Calculated properties

Calculations on ZrMoAl (Amm2, #38) with G0W0@r²SCAN yield a lifetime of electrons at 2 eV by G0W0 of 6.5 fs, an inelastic mean free path of electrons at 2 eV by G0W0 of 1.13 nm, an inelastic mean free path of electrons at 5 eV by G0W0 of 0.3 nm, a lifetime of holes at 2 eV by G0W0 of 4.5 fs and an inelastic mean free path of holes at 2 eV by G0W0 of 0.7 nm.
With G0W0@r²SCAN, we obtain for LuTe (P-6m2, #187) a lifetime of electrons at 2 eV by G0W0 of 6.5 fs, an inelastic mean free path of electrons at 2 eV by G0W0 of 3.3 nm, an inelastic mean free path of electrons at 5 eV by G0W0 of 0.8 nm, a lifetime of holes at 2 eV by G0W0 of 14.2 fs and an inelastic mean free path of holes at 2 eV by G0W0 of 4.1 nm.
With G0W0@r²SCAN, we obtain for YHf3N4 (Cmmm, #65) (start: r²SCAN) a lifetime of electrons at 2 eV by G0W0 of 6.8 fs, an inelastic mean free path of electrons at 2 eV by G0W0 of 5.5 nm, a lifetime of holes at 2 eV by G0W0 of 6.1 fs, an inelastic mean free path of holes at 2 eV by G0W0 of 5.4 nm and an inelastic mean free path of electrons at 5 eV by G0W0 of 1.2 nm.
Calculations on PtZn4 (Im-3m, #229) with G0W0@r²SCAN yield a lifetime of electrons at 2 eV by G0W0 of 13.6 fs, an inelastic mean free path of electrons at 2 eV by G0W0 of 13.0 nm, an inelastic mean free path of electrons at 5 eV by G0W0 of 2.9 nm, a lifetime of holes at 2 eV by G0W0 of 11.1 fs and an inelastic mean free path of holes at 2 eV by G0W0 of 7.9 nm.
With G0W0@r²SCAN, we obtain for InTa2Se4 (Imm2, #44) a lifetime of electrons at 2 eV by G0W0 of 9.2 fs, an inelastic mean free path of electrons at 2 eV by G0W0 of 3.1 nm, an inelastic mean free path of electrons at 5 eV by G0W0 of 0.8 nm, a lifetime of holes at 2 eV by G0W0 of 6.8 fs and an inelastic mean free path of holes at 2 eV by G0W0 of 2.01 nm.
Calculations on Sc4Te3I2 (P-3m1, #164) (start: r²SCAN) with G0W0@r²SCAN yield a lifetime of electrons at 2 eV by G0W0 of 1.5 fs, an inelastic mean free path of electrons at 2 eV by G0W0 of 0.3 nm and an inelastic mean free path of electrons at 5 eV by G0W0 of 0.6 nm.
With G0W0@r²SCAN, we obtain for MoN (Pm-3m) a lifetime of electrons at 2 eV by G0W0 of 7.8 fs, an inelastic mean free path of electrons at 2 eV by G0W0 of 3.2 nm, an inelastic mean free path of electrons at 5 eV by G0W0 of 1.2 nm, a lifetime of holes at 2 eV by G0W0 of 11.0 fs and an inelastic mean free path of holes at 2 eV by G0W0 of 4.1 nm.
With G0W0@r²SCAN, we obtain for Y3Ag (Pnma, #62) a lifetime of electrons at 2 eV by G0W0 of 2.98 fs, an inelastic mean free path of electrons at 2 eV by G0W0 of 0.5 nm, an inelastic mean free path of electrons at 5 eV by G0W0 of 0.2 nm, a lifetime of holes at 2 eV by G0W0 of 1.9 fs and an inelastic mean free path of holes at 2 eV by G0W0 of 0.5 nm.
Calculations on Au2In3Ga (P-4m2, #115) (start: r²SCAN) with G0W0@r²SCAN yield a lifetime of electrons at 2 eV by G0W0 of 15.0 fs, an inelastic mean free path of electrons at 2 eV by G0W0 of 14.5 nm, a lifetime of holes at 2 eV by G0W0 of 8.7 fs, an inelastic mean free path of holes at 2 eV by G0W0 of 9.9 nm and an inelastic mean free path of electrons at 5 eV by G0W0 of 3.5 nm.